First-principles data

Sr2Ag3Al (Cm) was studied in DFT (r2SCAN), where its electric field gradient V_zz at Al equals 1.21 ×10²¹ V/m², its asymmetry parameter η of the Al EFG tensor equals 0.64, its absolute value of the nuclear quadrupole coupling constant of aluminum equals 4.29 MHz and its highest-frequency Al NQR line equals 1.20 MHz. Within r²SCAN+rVV10, YbOBr (P4/nmm) is found to have an electric field gradient V_zz at O of -0.124 ×10²¹ V/m², an asymmetry parameter η of the O EFG tensor of 0.00, an absolute value of the nuclear quadrupole coupling constant of oxygen of 0.077 MHz, a highest-frequency O NQR line of 0.023 MHz, an electric field gradient V_zz at Br of -8.17 ×10²¹ V/m² and an asymmetry parameter η of the Br EFG tensor of 0.00. Within r²SCAN+U, FeTi₃Sn₂P₆O₂₄ (P1) is found to have an electric field gradient V_zz at Fe of 17.8 ×10²¹ V/m² and an asymmetry parameter η of the Fe EFG tensor of 0.69. Within r²SCAN+rVV10, FrLuSe2 (R-3m) is found to have an electric field gradient V_zz at Se of -0.89 ×10²¹ V/m² and an asymmetry parameter η of the Se EFG tensor of 0.00.